DFT results

When K3Nd(PO4)2 (P21/m) is calculated with r2SCAN, the formation energy is -2.81 eV/atom.

When P63/mmc WSe2(0001) on P63/mmc K3As(0001) is calculated with r²SCAN+rVV10 with HSE06 band edges, the valence offset (film less substrate) is -0.883 eV and the conduction offset (film less substrate) is -0.197 eV.

We ran r2SCAN on Sr3MoN4 (C2/c) and found that its electron Frohlich coupling is 2.53, its electron polaron binding is 117 meV, its electron polaron mass is 1.9 m_e, its hole Frohlich coupling is 8.42 and its mean longitudinal polar phonon is 45 meV.

When CeOBr2 (P63/mmc) is calculated with r²SCAN+rVV10, the field gradient Vzz (Ce) is 25.3 ×10²¹ V/m², the field gradient's asymmetry (Ce) is 0.00, the field gradient Vzz (O) is -2.18 ×10²¹ V/m², the field gradient's asymmetry (O) is 0.00, the quadrupole coupling size (O) is 1.35 MHz and the highest NQR line (O) is 0.405 MHz.

We ran r2SCAN on Ag₃AlF₆ (Fm3̄m) and found that its volume is 13.8 Å³/atom.

We ran r2SCAN on Sc2RuZn (Fm-3m) and found that its wavelength (dip in reflectance) is 400 nm and its reflectance (dip in reflectance) is 40 %.

We ran r2SCAN on C₂Ga₂TaV₃ (P3m1) and found that its states at the Fermi level is 0.52 per eV per atom.

When C18H12Dy2O14 (P-1) is calculated with r²SCAN+rVV10, the electron density of states mass is 3.1 m_e, the effective density of conduction states at 300 K is 1.3e+20 per cm³, the distance to the next conduction band is 0.22 eV, the hole mass is 33 m_e, the hole density of states mass is 15 m_e and the effective density of valence states at 300 K is 1.5e+21 per cm³.

When AgCu₅Ni₂ (Pmm2) (-3% strain along [100], no Poisson relaxation) is calculated with r²SCAN+rVV10, the density of states within about 0.2 eV of the Fermi level is 0.471 states/eV per atom.

When CaCeSe₄Tl₂ (P2/m) is calculated with r²SCAN+rVV10, the electrons per atom (filled shells, Se 4p) is 4.7 and the band centre from the valence band top (filled shells, Se 4p) is -2.06 eV.

We ran MACE-MPA-0 (machine-learned potential) on OTa (R3̄m) (at p = 4 GPa) and found that its lowest optical phonon at the zone centre (negative if imaginary) is 224.4 cm⁻¹.

We ran r2SCAN on SrMg4Ge3 (P4/mmm) and found that its elastic constant (C11) is 119 GPa, its elastic constant (C12) is 14.6 GPa, its elastic constant (C13) is 26.2 GPa, its elastic constant (C33) is 110 GPa, its elastic constant (C44) is 44.1 GPa and its elastic constant (C66) is 35.7 GPa.

When GaSiTe (R3̄m) (600 K) is calculated with r²SCAN+rVV10, the cubic forces at classical thermal displacements percent of harmonic is 23, the four phonon percent of heat carrying phonons scattering is 26 and the tunnelling percent of conductivity is 1.

We ran r2SCAN on Ba₂Ir₃PdSn₄ (P4̄m2) and found that its states at the Fermi level is 0.67 per eV per atom.

When GaB2P2Sb (P3m1) is calculated with r2SCAN (remark: without LO-TO splitting), the highest zone-center phonon frequency is 723 cm-1.

We ran r2SCAN on Fe₃PdRh₂ (P4/mmm) and found that its permittivity at 633 nm (ε1) is 1.5 and its permittivity at 633 nm (ε2) is 24.

When F₆Fr₂LiMo (Fm3̄m) is calculated with r²SCAN+U, the mean electron effective mass is 3.70 m_e.

When FeRhSnTi (F4̄3m) is calculated with r2SCAN, the electrons per atom (filled shells, Ti 3d) is 2.8, the band centre from the Fermi level (filled shells, Ti 3d) is -2.19 eV, the electrons per atom (filled shells, Fe 3d) is 6.9, the band centre from the Fermi level (filled shells, Fe 3d) is -1.90 eV, the electrons per atom (filled shells, Rh 4d) is 8.4 and the band centre from the Fermi level (filled shells, Rh 4d) is -3.15 eV.

When Ni₄VZn₃ (P4/mmm) is calculated with r2SCAN, the elastic constant (C11) is 295 GPa, the elastic constant (C12) is 92.5 GPa, the elastic constant (C13) is 160 GPa, the elastic constant (C33) is 227 GPa, the elastic constant (C44) is 122 GPa and the elastic constant (C66) is 54.0 GPa.

When Mo_{V} in zircon O₄ScV is calculated with DD-RSH-CAM (remark: further charges may be stable), the emission width at 300 K (hole capture at charge 0) is 0.86 eV.

When F₃O₂Tc₂ (C2/c) is calculated with HSE06, the sizes of the largest moments within atomic spheres (Tc) is 0.87 μB.

We ran HSE06 on O₆RuTiY (P2₁/c) and found that its calculated band gap is 2.39 eV.

When SrAsH (R3m) is calculated with r2SCAN, the electron mass (in the ab plane) is 0.44 m_e and the electron mass (along c) is 0.32 m_e.

When In₃S₆Sc (R3) is calculated with r2SCAN, the bulk modulus is 84 GPa.